Calculated properties

| Compound | Space group | Functional | Remark | Magnetic moment [μB/formula unit] |
|---|---|---|---|---|
| B2CoMn3 | Fmm2 | optB86b-vdW | another spin order may be lower | 2.65 |
| Ir2O6W | P321 | B3LYP | - | 0.00 |
| BC4PSi4 | R3m | DFT (r2SCAN) | - | 0.00 |
| Fe2Pd3Rh2 | R3m | DFT (r2SCAN) | another spin order may be lower | 8.68 |
| γ-CuTi | - | DFT (r2SCAN) | - | 0.00 |
| C10H24N2NiO6 | C2 | rVV10 | - | 2.00 |
| HgInSbTe | R3m | r2SCAN+rVV10 | - | 0.00 |
| Ti2Cu3Ga | Cmmm | BLYP | another spin order may be lower | 1.72 |
| AlAs2K | P42/ncm | r2SCAN+rVV10 | - | 0.00 |
| MoPtS3Se | Pm | r2SCAN+rVV10 | - | 0.09 |
| Ge2LaNiZn | I-4m2 | r2SCAN+rVV10 | - | 0.00 |
| NaBeP | Pnma | LAK | - | 0.00 |
| As7HfIn24Se24 | P1 | r2SCAN+rVV10 | the magnetic order is undecided | 1.00 |
| Li2O3V | C2/m | DFT (r2SCAN) | - | 0.00 |
| Co2Ni | P-3m1 | DFT (PBEsol) | - | 3.88 |
| Rh6V7 | R-3m | DFT (PBEsol) | other calculations of this phase find no net moment | 0.83 |